Simulation summary

| Formula | Symmetry | Method | Tuned SR EXX fraction [%] | Spread of the WF selected for tuning [Å²] |
|---|---|---|---|---|
| delafossite AgScO2 | R-3m | an optimally tuned hybrid (PBE-based) | 34.3 | 1.02 |
| CaWN3 | C2/m, monoclinic | an optimally tuned hybrid (PBE-based) | 14.6 | 1.84 |
| ordered Mg0.5Hg0.5O | R-3m, rhombohedral | an optimally tuned hybrid (PBE-based) | 25.1 | 0.93 |
| Li4GaAl3O8 | P1, triclinic | an optimally tuned hybrid (PBE-based) | 33.5 | 0.90 |